Calculated properties

According to r2SCAN, Ca2Au6Sb (P-3m1) has an E_above_hull of 43 meV/atom, an atomization energy per atom of 3.59 eV/atom, a N(E_F) of 0.32 per eV per atom, a γ_band of 6.75 mJ/(mol K²), a volumetric mass density of 11.71 g cm⁻³ and an energy of formation including the spin-orbit interaction of -0.557 eV/atom. According to r2SCAN, BaSr2Cu (Pnna) has an E_above_hull of 79 meV/atom, an atomization energy per atom of 2.35 eV/atom, a N(E_F) of 0.96 per eV per atom, a γ_band of 9.04 mJ/(mol K²) and a volumetric mass density of 3.27 g cm⁻³. At the r2SCAN level, Sr2Ti2As2OF2 (I4/mmm) shows a phonon entropy at 50 K of 19.8 J/(mol K), a phonon entropy at 100 K of 76.5 J/(mol K), a phonon entropy at 200 K of 182.7 J/(mol K), a phonon entropy at 298 K of 259.2 J/(mol K), a phonon entropy at 600 K of 407.7 J/(mol K) and a phonon entropy at 1000 K of 520.2 J/(mol K). At the r²SCAN+rVV10 level, amorphous Nb57La43 oxide (remark: a learned potential made the glass) shows a vibrational entropy at 300 K of 2.67 k_B per atom and a phonon zero-point energy of 64.2 meV/atom. According to r2SCAN, Ce5ThP6 (C2/m) has an E_above_hull of 0.0 meV/atom, an atomization energy per atom of 5.62 eV/atom, a N(E_F) of 0.64 per eV per atom, a γ_band of 18.1 mJ/(mol K²), a volumetric mass density of 5.95 g cm⁻³ and an energy of formation including the spin-orbit interaction of -1.779 eV/atom. According to r2SCAN, MgPd2Al5 (Immm) has an E_above_hull of 71 meV/atom, an atomization energy per atom of 3.94 eV/atom, a N(E_F) of 0.36 per eV per atom, a γ_band of 6.88 mJ/(mol K²) and a volumetric mass density of 4.52 g cm⁻³. At the r2SCAN level, Ca3Au2Sb (P-3m1) shows an E_above_hull of 57 meV/atom, an atomization energy per atom of 3.55 eV/atom, a N(E_F) of 0.26 per eV per atom, a γ_band of 3.72 mJ/(mol K²), a volumetric mass density of 6.87 g cm⁻³ and an energy of formation including the spin-orbit interaction of -0.934 eV/atom. According to PBEsol+DMFT, VNi2Ag (P4/mmm) has an electronic specific heat coefficient C_el/T of 12.144 mJ/(mol K²). At the r2SCAN level, Ba2Cu3O5 (Cmmm) shows a phonon entropy at 50 K of 21 J/(mol K), a phonon entropy at 100 K of 75 J/(mol K), a phonon entropy at 200 K of 179 J/(mol K), a phonon entropy at 298 K of 259 J/(mol K), a phonon entropy at 600 K of 419 J/(mol K) and a phonon entropy at 1000 K of 543 J/(mol K). According to r²SCAN+rVV10, CsTbSiS4 (P212121) has a heat capacity C_v at 50 K of 51.8 J/(mol K), a heat capacity C_v at 100 K of 95.9 J/(mol K), a heat capacity C_v at 200 K of 137.9 J/(mol K), a heat capacity C_v at 298 K of 154.0 J/(mol K), a heat capacity C_v at 600 K of 168.7 J/(mol K) and a heat capacity C_v at 1000 K of 172.2 J/(mol K). According to PBEsol+DMFT, Ir5Ru7 (P3m1) has an electronic specific heat coefficient C_el/T of 27.64 mJ/(mol K²). According to r²SCAN+U, Sr3NiIr2O9 (P-3m1) has an E_above_hull of 25 meV/atom, a N(E_F) of 0.19 per eV per atom, a γ_band of 6.6 mJ/(mol K²), a volumetric mass density of 7.66 g cm⁻³ and an energy of formation including the spin-orbit interaction of -1.977 eV/atom. According to r2SCAN, FeB-type MnB has an isobaric heat capacity at 300 K of 35.6 J/(mol K), a specific heat c at T = 300 K of 0.543 J/g·K and an electronic contribution to the heat capacity of 0.4 J/(mol K). As measured, it has a heat capacity of 35.8 J/(mol K) (orthorhombic, 298.15 K). According to r2SCAN, CaIr4P3 (P4/mmm) has an E_above_hull of 68 meV/atom, an atomization energy per atom of 5.84 eV/atom, a N(E_F) of 0.21 per eV per atom, a γ_band of 4.00 mJ/(mol K²), a volumetric mass density of 12.28 g cm⁻³ and an energy of formation including the spin-orbit interaction of -0.725 eV/atom. According to r2SCAN, ordered Hf0.75Zr0.25Ru (Pmmm) has an E_above_hull of 2 meV/atom, an atomization energy per atom of 7.07 eV/atom, a N(E_F) of 0.18 per eV per atom, a γ_band of 0.86 mJ/(mol K²), a volumetric mass density of 12.61 g cm⁻³ and an energy of formation including the spin-orbit interaction of -0.832 eV/atom. According to r2SCAN, ordered Sn0.25Si0.75 (P2/m) has a lowest ω_opt(Γ) (< 0 if imaginary) of 54.77 cm^-1, a directionally averaged linear coefficient of thermal expansion (CTE) at 300 K of 4.277 ×10⁻⁶ K⁻¹, an average Grüneisen parameter at 300 K of 0.652, a C_P(T = 300 K) of 21.30 J/(mol K) and a S_298.15 of 24.30 J/(mol K). At the r²SCAN+rVV10 level, MgIn4Bi2 (Cmmm) shows an E_above_hull of 85 meV/atom, an atomization energy per atom of 2.50 eV/atom, a N(E_F) of 0.47 per eV per atom, a γ_band of 7.84 mJ/(mol K²), a volumetric mass density of 7.63 g cm⁻³ and an energy of formation including the spin-orbit interaction of -0.008 eV/atom. At the r2SCAN level, Sc4PdC2 (Cmcm) shows an E_above_hull of 75 meV/atom, an atomization energy per atom of 5.69 eV/atom, a N(E_F) of 0.64 per eV per atom, a γ_band of 10.57 mJ/(mol K²) and a volumetric mass density of 4.55 g cm⁻³. At the r²SCAN, harmonic, at constant volume level, La2Au3In5 (Cmc21) shows an isochoric heat capacity at 298 K from r2SCAN harmonic lattice dynamics of 245 J/(mol K). According to r2SCAN, Ag3In with Cu on 1 of 15 Ag sites and Zn on 2 of 5 In sites has a volume change relative to the constituent elements of -4.17 %, a formation enthalpy of -0.0127 eV/atom and an energy above the convex hull of competing phases of 0.032 eV/atom. At the PBEsol+DMFT level, Co3InN (Pm-3m) shows an electronic specific heat coefficient C_el/T of 35.215 mJ/(mol K²). At the PBEsol+DMFT level, IrPtNi2Si2 (P4mm) shows an electronic specific heat coefficient C_el/T of 6.966 mJ/(mol K²). At the PBEsol+DMFT level, Ta4Mo (P-1) shows an electronic specific heat coefficient C_el/T of 12.410 mJ/(mol K²). According to r²SCAN+rVV10, Fe2Se (Cmcm) has an E_above_hull of 123 meV/atom, an atomization energy per atom of 4.32 eV/atom, a N(E_F) of 0.47 per eV per atom, a γ_band of 3.33 mJ/(mol K²) and a volumetric mass density of 6.29 g cm⁻³. At the r2SCAN level, alpha-ZrSi shows an E_above_hull of 0.0 meV/atom, an atomization energy per atom of 6.16 eV/atom, a N(E_F) of 0.22 per eV per atom, a γ_band of 1.06 mJ/(mol K²) and a volumetric mass density of 5.61 g cm⁻³. Experimentally, it has a density of 5.56 g/cm³ (B27 orthorhombic). According to PBEsol+DMFT, NbSnSe2 (P-6m2) has an electronic specific heat coefficient C_el/T of 4.348 mJ/(mol K²). At the r²SCAN+rVV10 level, MnTiSe4 (C2/m) shows an E_above_hull of 26 meV/atom, an atomization energy per atom of 4.17 eV/atom, a N(E_F) of 0.28 per eV per atom, a γ_band of 3.96 mJ/(mol K²) and a volumetric mass density of 5.37 g cm⁻³. At the r²SCAN, harmonic level, TaCu3Po3Se (R3m) shows an upper-to-lower edge frequency ratio of the lowest phonon band gap (r2SCAN, 1 if no gap) of 1.07, a vibrational zero-point energy at the r²SCAN level of 22.1 meV/atom and a r2SCAN vibrational entropy at 298 K of 344.0 J/(mol K). At the r2SCAN level, wolframite-type ScNbO4 (P2/c) shows a directionally averaged linear coefficient of thermal expansion (CTE) at 300 K of 3.914 ×10⁻⁶ K⁻¹, an average Grüneisen parameter at 300 K of 0.784, a C_P(T = 300 K) of 112.32 J/(mol K) and a S_298.15 of 101.34 J/(mol K). According to PBEsol, wurtzite BeTe has a directionally averaged linear coefficient of thermal expansion (CTE) at 300 K of 7.341 ×10⁻⁶ K⁻¹, an average Grüneisen parameter at 300 K of 0.858, a C_P(T = 300 K) of 41.30 J/(mol K) and a S_298.15 of 53.00 J/(mol K). Experimentally, BeTe (zinc blende, F-43m) has a linear thermal expansion coefficient of 7.66 10⁻⁶/K (300 K). At the r²SCAN+rVV10 level, MoSeS (P-3m1) shows a phonon entropy at 50 K of 5.1 J/(mol K), a phonon entropy at 100 K of 18.9 J/(mol K), a phonon entropy at 200 K of 50.1 J/(mol K), a phonon entropy at 298 K of 74.4 J/(mol K), a phonon entropy at 600 K of 123.3 J/(mol K) and a phonon entropy at 1000 K of 160.5 J/(mol K). At the PBEsol+DMFT level, TaMo2 (Fd-3m) shows an electronic specific heat coefficient C_el/T of 9.015 mJ/(mol K²).